compound & symmetry & theory & remark & net magnetic moment [μB per formula unit] \\
\hline
zinc metavanadate & C2/c & r2SCAN+U & - & 0.00 \\
Mn$_3$Ga & Pm-3n & GGA-PBE & not the ground state; doubtful & 1.07 \\